PBEsol gives ZrCo2Sb2 (P-3m1) (at 1.5 GPa) a density of states N(E) averaged over approximately EF ± 0.2 eV of 0.770 states/eV per atom.
BEEF-vdW predicts that tetragonal TaNi3 has a density of states N(E) averaged over approximately EF ± 0.2 eV of 0.388 states/eV per atom and a mean carrier speed at the Fermi energy of 4.302 10⁵ m/s.
r²SCAN predicts that Zr3Se (Cmcm) (+1.5% uniaxial strain along [010]) has a density of states N(E) averaged over approximately EF ± 0.2 eV of 0.591 states/eV per atom, an elastic strain energy of 2.321 meV per atom and a uniaxial stress (+ tensile, − compressive) of 2.234 GPa.
LDA predicts that Ag2In2GaSn3 (C222) (under biaxial strain of +2% in the (100) plane, other dimensions fixed) (remark: doubtful) has a density of states N(E) averaged over approximately EF ± 0.2 eV of 0.350 states/eV per atom.
N12 predicts that AgNi2VS4 (P-42m) has a density of states N(E) averaged over approximately EF ± 0.2 eV of 0.824 states/eV per atom, a spin polarization near EF of -48.06 % and a largest atomic spin magnetic moment of 0.510 Bohr magnetons.
LDA gives Ge5Sn (I-4m2) a density of states N(E) averaged over approximately EF ± 0.2 eV of 0.056 states/eV per atom.
vdW-DF-cx gives Ba2PdO3 (Immm) (constrained to the Sr2PdO3 lattice) a density of states N(E) averaged over approximately EF ± 0.2 eV of 0.132 states/eV per atom.
r²SCAN gives Co5Ga3 (Cmmm) a density of states N(E) averaged over approximately EF ± 0.2 eV of 0.353 states/eV per atom, a spin polarization near EF of 8.47 % and a largest atomic spin magnetic moment of 2.154 Bohr magnetons.